monoclinic C₂₄H₂₂Mn₃N₂₈ [C2, no. 5] / r²SCAN+rVV10 / electrons per atom (filled shells, Mn 3d) 5.2 / band centre from the valence band top (filled shells, Mn 3d) -2.29 eV / electrons per atom (filled shells, C 2p) 2.5 / band centre from the valence band top (filled shells, C 2p) -6.36 eV / electrons per atom (filled shells, N 2p) 3.3 / band centre from the valence band top (filled shells, N 2p) -5.75 eV
θ-alumina, chlorine hopping between interstitial positions, singly negative / DFT (r2SCAN) (remark: this method missed its lab check) / migration barrier (along [0 1 0]) 0.46 eV
Ga2Al2PSb3 [Pmm2] / DFT (r2SCAN) / formation energy -0.30 eV/atom
cubic Ti₆AuBi [Pm3̄, no. 200] / DFT (r2SCAN) / field gradient Vzz (Ti) -2.58 ×10²¹ V/m² / field gradient's asymmetry (Ti) 0.32 / quadrupole coupling size (Ti) 15.4 MHz / highest NQR line (Ti) 3.27 MHz
rhombohedral ZnAlPS [R3m, no. 160], at 300 K / DFT (r2SCAN) / lattice thermal conductivity 22 W/(m K) / isotopically pure lattice thermal conductivity 22 W/(m K) / lattice thermal conductivity in 100 nm grains 9.6 W/(m K) / lattice thermal diffusivity 12 mm²/s / isochoric heat capacity 1.78 MJ/(m³ K) / heat capacity weighted anharmonic linewidth percent of frequency 0.85
orthorhombic neodymium diantimonide [Cmce, no. 64] / isotropic Eliashberg theory in r²SCAN / superconducting temperature by isotropic Eliashberg theory in r2SCAN 0.0 K
orthorhombic Ag₇SeS₂F₂ [Imm2, no. 44] / DFT (r2SCAN) / unscreened plasma energy of free electrons 1.67 eV / least unscreened plasma energy over polarisations 0.79 eV / lowest plasmon 1.44 eV / width of clear window above plasmon 0.00 eV / sunlight absorbed by an opaque piece 74 % / daylight through a 10 nm film 67 %
β-divanadium nitride [P3̄1m, no. 162] / DFT (r2SCAN) / resistivity rise at 300 K 0.41 % per K / resistivity at 77 K 3.3 μΩ cm / resistivity of 8nm wire along best of three axes at 300 K 40 μΩ cm / current weighted mean free path at 300 K 3.7 nm / Drude lifetime at 300 K 11 fs / electronic thermal conductivity by Wiedemann Franz at 300 K 20 W/(m K)
monoclinic Cs₄RuO₅ [C2, no. 5] / DFT (r2SCAN) / volume 23.5 Å³/atom
tetragonal Zr₄NbN₄ [I4/m, no. 87] / DFT (r2SCAN) / reflectance (450 nm) 58 % / reflectance (550 nm) 64 % / reflectance (633 nm) 64 % / reflectance (650 nm) 63 %
trigonal MgCdZn₄O₆ [P3m1, no. 156] / SevenNet-l3i5 (machine-learned potential) / volume 13.1 Å³/atom
ZnS (110) [F4̄3m]/Al₂O₃ (100) [C2/m] junction / r²SCAN+rVV10 / work of separation 0.357 J/m² / shortest distance across 2.24 Å / interface dipole 0.319 eV